At the PET-OMat-S (machine-learned potential) level, Hf$_{3}$Co$_{2}$CuAu$_{2}$ (space group No. 40) shows a Voigt–Reuss–Hill shear modulus of 54.57 GPa, a VRH-averaged elastic modulus E of 145.8 GPa, a highest Gamma-point phonon wavenumber of the calculated cell of 213.3 1/cm, an energy relative to the composition-weighted average of Hf$_{3}$Co$_{2}$Au$_{3}$ and Hf$_{3}$Co$_{2}$Cu$_{3}$ in their P-62m forms of -7.984 meV atom⁻¹, a VRH Poisson's ratio of 0.336 and a speed of sound (longitudinal, polycrystalline) of 3.980 km s⁻¹.
According to MACE-MPA-0 (machine-learned potential), Y$_{3}$Rh$_{2}$Ag (space group No. 123) has a Voigt–Reuss–Hill shear modulus of 30.78 GPa, a VRH-averaged elastic modulus E of 81.92 GPa, a C11 of 127.1 GPa, a C12 of 64.09 GPa, a C13 of 58.38 GPa and a C33 of 112.6 GPa.
At the rVV10 level, LuScSe$_{2}$BrCl (space group No. 25) shows a Voigt–Reuss–Hill shear modulus of 16.78 GPa, a VRH-averaged elastic modulus E of 42.47 GPa and a VRH Poisson's ratio of 0.265.
At the PET-OMAD-S (machine-learned potential) level, KSrMg$_{4}$ (space group No. 216) shows a Voigt–Reuss–Hill shear modulus of 15.06 GPa, a VRH-averaged elastic modulus E of 36.50 GPa, a C11 of 39.57 GPa, a C12 of 11.82 GPa, a C44 of 15.92 GPa and a VRH Poisson's ratio of 0.211.
According to SevenNet-0 (machine-learned potential), Pd6AuCu2Sn3 (space group Pmmm) has a Voigt–Reuss–Hill shear modulus of 21.64 GPa, a VRH-averaged elastic modulus E of 61.56 GPa, a VRH Poisson's ratio of 0.422, a speed of sound (longitudinal, polycrystalline) of 3.799 km s⁻¹, a transverse wave speed c$_{T}$ in a polycrystalline solid of 1.392 km s⁻¹ and a Debye characteristic temperature from elastic data of 185.4 K.
At the MACE-MPA-0 (machine-learned potential) level, ZrTi$_{2}$Co$_{2}$Si$_{3}$ (space group No. 63) shows a Voigt–Reuss–Hill shear modulus of 84.29 GPa, a VRH-averaged elastic modulus E of 216.4 GPa, a highest Gamma-point phonon wavenumber of the calculated cell of 455.4 1/cm, an energy relative to the composition-weighted average of Zr$_{3}$Co$_{2}$Si$_{3}$ and Ti$_{3}$Co$_{2}$Si$_{3}$ in their Cmcm forms of 9.709 meV atom⁻¹, a VRH Poisson's ratio of 0.284 and a speed of sound (longitudinal, polycrystalline) of 7.024 km s⁻¹.
At the SevenNet-0 (machine-learned potential) level, Ti$_{3}$Mn$_{2}$Pd (space group No. 123) shows a Voigt–Reuss–Hill shear modulus of 67.89 GPa, a VRH-averaged elastic modulus E of 180.9 GPa, a C11 of 289.6 GPa, a C12 of 168.6 GPa, a C13 of 137.6 GPa and a C33 of 198.4 GPa.
At the PET-OMat-S (machine-learned potential) level, Ir$_{2}$Cu$_{2}$Al$_{3}$ (space group No. 107) shows a Voigt–Reuss–Hill shear modulus of 62.64 GPa, a VRH-averaged elastic modulus E of 167.2 GPa, a C11 of 197.2 GPa, a C12 of 150.8 GPa, a C13 of 148.3 GPa and a C33 of 232.1 GPa.
According to PET-OMAD-S (machine-learned potential), SrAuO$_{2}$ (space group No. 12) has a Voigt–Reuss–Hill shear modulus of 31.50 GPa, a VRH-averaged elastic modulus E of 84.55 GPa, a VRH Poisson's ratio of 0.342, a speed of sound (longitudinal, polycrystalline) of 3.926 km s⁻¹, a transverse wave speed c$_{T}$ in a polycrystalline solid of 1.924 km s⁻¹ and a Debye characteristic temperature from elastic data of 258.3 K.
According to SevenNet-0 (machine-learned potential), Y$_{3}$Sc$_{2}$AlN$_{6}$ (space group No. 8) has a Voigt–Reuss–Hill shear modulus of 87.33 GPa, a VRH-averaged elastic modulus E of 221.9 GPa and a VRH Poisson's ratio of 0.271.
According to PET-OMat-S (machine-learned potential), BaLaPd2As2 (space group P-3m1) has a Voigt–Reuss–Hill shear modulus of 25.00 GPa, a VRH-averaged elastic modulus E of 67.01 GPa, a C11 of 123.7 GPa, a C12 of 78.89 GPa, a C13 of 40.37 GPa and a C33 of 88.11 GPa.
According to PET-OMat-S (machine-learned potential), SnNi$_{3}$ (space group No. 139) has a Voigt–Reuss–Hill shear modulus of 60.93 GPa, a VRH-averaged elastic modulus E of 162.2 GPa, a C11 of 217.4 GPa, a C12 of 127.0 GPa, a C13 of 136.3 GPa and a C33 of 207.4 GPa.